Computed values

## orthorhombic NiS₂ (No. 58)
DFT-PBEsol results
unit cell volume: 86.43 Å³
number of formula units Z: 2

## Mg2CdHgTe4 (P3m1)
SevenNet-l3i5+D3(BJ) (machine-learned potential) results
cell volume V (8 atoms): 272.7 Å³

## monoclinic AgLaCaTe₃ (No. 11)
DFT-PBEsol results
unit-cell volume (12 atoms): 362.1 Å³
volume per atom: 30.17 Å³

## hexagonal Al₆TiHf (No. 187)
DFT-HSE06 results
unit-cell volume: 131.0 Å³
number of formula units Z: 1

## monoclinic GaSn₂CuO₄ (No. 12)
DFT-PBEsol results
cell volume (16 atoms): 221.0 Å³

## Na5LiSe6 (Amm2)
PET-OMat-S (machine-learned potential) results
remark: doubtful
cell volume V (Z = 2): 612.9 Å³

## triclinic MoHg₂O₂F₄ (No. 1)
r²SCAN+rVV10 results
volume of the unit cell: 141.3 Å³
number of formula units Z: 1

## orthorhombic F (No. 69)
DFT (LDA) results
volume of the conventional unit cell: 83.36 Å³
number of atoms in the cell: 8

## tetragonal MoTiC₂ (No. 141)
DFT-r2SCAN results
unit cell volume: 162.4 Å³
number of atoms in the cell: 16
volume per atom: 10.15 Å³

## orthorhombic AgCsTe (No. 51)
r²SCAN+rVV10 results
unit-cell volume (Z = 2): 238.0 Å³

## TiPSe (Immm)
DFT-PBEsol results
unit cell volume (12 atoms): 192.9 Å³

## orthorhombic CuPd₃ (No. 47)
DFT-PBEsol results
unit cell volume (4 atoms): 55.43 Å³

## zincblende Si₀.₅Ge₀.₅
GFN1-xTB (tight binding) results
unit cell volume: 185.1 Å³
number of atoms in the cell: 8

## trigonal In₄NP₂Sb (No. 156)
DFT-HSE06 results
unit cell volume (8 atoms): 199.9 Å³

## full-Heusler SnZrNi₂
HSEsol results
volume of the unit cell: 238.1 Å³
number of atoms in the cell: 16

## Mo5Ir4Rh (P4/mmm)
DFT-PBEsol results
cell volume V: 144.9 Å³
number of formula units Z: 1